Task: estimate the r²SCAN+rVV10 result for YCCl in C2/m.
Answer: cell volume V (12 atoms) 236.2 Å³

Q: What does TM give for tetragonal InCu3Sb2 in I4/mmm, No. 139?
A: The unit cell volume (12 atoms) is 224.7 Å³.